First-principles data

Q: What does r²SCAN give for Cs₂Th(PO₄)₂ (I4₁/amd, #141)?
A: The electron mass (in the ab plane) is 0.82 m_e and the electron mass (along c) is 0.43 m_e.

Q: What does r2SCAN+rVV10 give for InAsS3 (Pnma)?
A: The electron mass (along b) is 0.18 m_e, the electron mass (along c) is 1.7 m_e and the electron mass (along a) is 2.4 m_e.

Task: estimate the r2SCAN+rVV10 result for Ag₂SiTe₂Se (Cmc2₁, #36).
Answer: electron mass (along c) 0.090 m_e, electron mass (along a) 0.21 m_e and electron mass (along b) 0.24 m_e

Q: What does r²SCAN give for SrPo(BO3)2 (R-3)?
A: The electron mass (in the ab plane) is 0.89 m_e and the electron mass (along c) is 2.0 m_e.

Q: What does r2SCAN+rVV10 give for (NH₄)₂SnF₆ (P3̄m1, #164)?
A: The electron mass (in the ab plane) is 0.63 m_e and the electron mass (along c) is 0.64 m_e.

Q: What does r2SCAN+rVV10 give for K3PaCl7 (Cm)?
A: The electron mass (at 14° from the normal to the ab plane) is 41 m_e and the electron mass (along b) is 45 m_e.

Q: What does r2SCAN+U give for EuCoO₃ perovskite?
A: The electron mass (along b) is 5.4 m_e, the electron mass (along c) is 5.7 m_e and the electron mass (along a) is 8.3 m_e.

Task: estimate the r²SCAN result for Sr2PbTiO6 (P21/c).
Answer: electron mass (at 6° from the normal to the ab plane) 0.46 m_e, electron mass (along b) 0.50 m_e and electron mass (at 6° from a) 0.53 m_e

Task: estimate the r2SCAN+rVV10 result for NaBaYBr6 (P-31c).
Answer: electron mass (in the ab plane) 3.2 m_e and electron mass (along c) 5.0 m_e

Task: estimate the r2SCAN+rVV10 result for Li₄HI₅ (Cm, #8).
Answer: electron mass (along a) 1.1 m_e, electron mass (along b) 1.2 m_e and electron mass (normal to the ab plane) 12 m_e

Q: What does r2SCAN+U give for Cr3Ti3Nb2O16 (P1)?
A: The electron mass (at 10° from a) is 2.1 m_e and the electron mass (at 10° from the normal to the ac plane) is 20 m_e.

Task: estimate the r2SCAN+rVV10 result for K₂PbCl₄ (Pbam, #55).
Answer: electron mass (along c) 0.37 m_e, electron mass (along a) 1.5 m_e and electron mass (along b) 4.3 m_e

Q: What does r²SCAN give for ErBe₃P₃ (R3̄, #148)?
A: The electron mass (in the ab plane) is 0.34 m_e and the electron mass (along c) is 1.1 m_e.

Task: estimate the r²SCAN result for La₂BiAsO₆ (Cmc2₁, #36).
Answer: electron mass (along c) 0.92 m_e, electron mass (along a) 1.1 m_e and electron mass (along b) 1.5 m_e

Task: estimate the r²SCAN result for SrMg₂MnSe₄ (Cmcm, #63).
Answer: electron mass (along a) 0.84 m_e, electron mass (along b) 1.8 m_e and electron mass (along c) 2.0 m_e

Q: What does r2SCAN+rVV10 give for C₂₂H₂₆CdN₄O₆ (C2, #5)?
A: The electron mass (along b) is 0.98 m_e and the electron mass (along c) is 5.9 m_e.

Q: What does r2SCAN+rVV10 give for CuSe₂Br (P2₁/c, #14)?
A: The electron mass (along b) is 0.70 m_e, the electron mass (at 16° from [101]) is 0.98 m_e and the electron mass (at 10° from [10−1]) is 3.7 m_e.

Task: estimate the r2SCAN+U result for K₂NiPuO₆ (I4/mmm, #139).
Answer: electron mass (in the ab plane) 2.1 m_e

Q: What does r²SCAN give for Ag2PdF5 (Immm)?
A: The electron mass (along b) is 1.9 m_e.

Task: estimate the r2SCAN+rVV10 result for Tl₂GdP₂S₇ (C2/m, #12).
Answer: electron mass (along b) 0.75 m_e, electron mass (at 4° from the normal to the ab plane) 1.5 m_e and electron mass (at 4° from a) 4.6 m_e

Task: estimate the r2SCAN+U result for RbBa₂Mn₂F₁₁ (I4/mmm, #139).
Answer: electron mass (in the ab plane) 4.0 m_e

Q: What does r2SCAN+rVV10 give for RbCaTaS₄ (P2₁/m, #11)?
A: The electron mass (along b) is 0.71 m_e, the electron mass (at 20° from c) is 2.0 m_e and the electron mass (at 20° from the normal to the bc plane) is 4.4 m_e.

Task: estimate the r²SCAN result for BaAl₂O₄ (Ama2, #40).
Answer: electron mass (along c) 0.43 m_e, electron mass (along b) 0.50 m_e and electron mass (along a) 0.50 m_e

Task: estimate the r2SCAN+rVV10 result for RbDy₂Ag₃Te₅ (Cmcm, #63).
Answer: electron mass (along a) 0.23 m_e, electron mass (along c) 1.2 m_e and electron mass (along b) 1.5 m_e

Task: estimate the r2SCAN+rVV10 result for Tl₄SiSe₄ (C2/c, #15).
Answer: electron mass (along b) 0.34 m_e, electron mass (at 3° from a) 0.61 m_e and electron mass (at 3° from the normal to the ab plane) 3.1 m_e

Q: What does r²SCAN give for Na₄GaIr₃S₈ (R3̄m, #166)?
A: The electron mass (in the ab plane) is 0.38 m_e and the electron mass (along c) is 0.93 m_e.

Task: estimate the r2SCAN+rVV10 result for Rb₂PaSb₂S₆ (C2/m, #12).
Answer: electron mass (at 2° from a) 0.82 m_e, electron mass (along b) 1.3 m_e and electron mass (at 2° from the normal to the ab plane) 19 m_e

Task: estimate the r2SCAN+rVV10 result for AgGaGeSe₄ (I4̄, #82).
Answer: electron mass (in the ab plane) 0.20 m_e and electron mass (along c) 0.37 m_e

Task: estimate the r2SCAN+rVV10 result for C₁₀H₈Cl₂I₂N₂Pt (C2/c, #15).
Answer: electron mass (at 16° from the normal to the ab plane) 5.2 m_e, electron mass (at 16° from a) 11 m_e and electron mass (along b) 11 m_e

Q: What does r2SCAN+rVV10 give for C₉H₁₃N₅O₆ (P1̄, #2)?
A: The electron mass (at 6° from a) is 2.5 m_e, the electron mass (at 12° from the normal to the ab plane) is 12 m_e and the electron mass (at 13° from the normal to the ac plane) is 41 m_e.

Q: What does r2SCAN+rVV10 give for C₅H₅N₃OS (P2₁/c, #14)?
A: The electron mass (at 12° from [10−1]) is 0.88 m_e, the electron mass (at 32° from the normal to the bc plane) is 2.0 m_e and the electron mass (along b) is 5.3 m_e.

Task: estimate the r2SCAN+rVV10 result for Sr₃OTe₂ (C2/c, #15).
Answer: electron mass (at 21° from the normal to the bc plane) 0.56 m_e, electron mass (at 2° from [10−1]) 0.84 m_e and electron mass (along b) 3.1 m_e